* HfZrO2 (hafnium zirconium oxide) (No. 150): SCAN+rVV10 cell volume 149.2 Å³, number of formula units Z 3
* CuSc2GaO5 (P-6m2): r2SCAN unit-cell volume 106.5 Å³, number of atoms in the cell 9
* Fe2Ru9Au (P4/mmm): r2SCAN (remark: doubtful) unit cell volume 164.2 Å³, number of atoms in the cell 12
* RuRh2Si4 (ruthenium rhodium silicide) (No. 98): r2SCAN unit-cell volume (Z = 4) 405.2 Å³
* SrRh2As2 (I4/mmm): MS2 unit cell volume 195.3 Å³, number of atoms in the cell 10, volume per atom 19.53 Å³
* RbBS3 (No. 14): r2SCAN unit cell volume 477.5 Å³, number of formula units Z 4
* Hg4ZnS3Se2 (No. 160): PBEsol cell volume (hexagonal axes) 761.6 Å³, number of formula units Z 3
* NaB5C (No. 123): r2SCAN cell volume (Z = 2) 134.4 Å³, volume per atom 9.600 Å³
* ordered CdS0.5Te0.5 (No. 8): PBEsol unit cell volume (8 atoms) 192.8 Å³
* Ba3CaS4 (barium calcium sulfide) (No. 123): PET-OMAD-S+D3(BJ) (machine-learned potential) volume of the unit cell 230.3 Å³, number of formula units Z 1
* Ca3La2Au2 (C2/m): r2SCAN conventional cell volume 451.4 Å³, number of atoms in the cell 14
* MgCoTi(AsO4)3 (No. 161): r2SCAN+U unit cell volume (hexagonal axes) 1420 Å³, number of formula units Z 6
* wurtzite CdO (No. 186): SOGGA unit-cell volume 64.71 Å³, number of formula units Z 2
* intermetallic MnFe7 (No. 225): r2SCAN (remark: doubtful: two programs disagree under PBEsol) volume of the unit cell 398.9 Å³, number of atoms in the cell 32
* intermetallic ScMo2Al4 (No. 139): PBEsol unit-cell volume 228.2 Å³, number of formula units Z 2
* Ba2Bi2OSe4 (No. 19): r2SCAN+rVV10 unit cell volume (36 atoms) 1061 Å³, volume per atom 29.47 Å³